First-principles data

Task: estimate the r²SCAN+rVV10 result for orthorhombic MgCuAl in Pnma, #62.
Answer: conventional cell volume 191.5 Å³ and number of atoms in the cell 12

Q: What does r²SCAN give for orthorhombic KCNS?
A: The volume of the conventional unit cell (16 atoms) is 334.1 Å³.

Task: estimate the r²SCAN result for CrNbCN in C2/m.
Answer: cell volume V 161.7 Å³ and number of formula units Z 4

Task: estimate the r²SCAN+rVV10 result for monoclinic GeMo2O7 in P21/c, #14.
Answer: unit cell volume 854.4 Å³, number of atoms in the cell 80 and volume per atom 10.68 Å³